Calculated properties

Formula	Symmetry	Theory	Magnetic anisotropy energy (MAE) [meV per magnetic atom]	κ (magnetic hardness)	Theoretical (BH)_max [kJ/m³]	Spin-only magnetisation [T]
HfNbNi14	P4/mmm	r2SCAN with spin–orbit coupling	0.039	1.16	25	0.36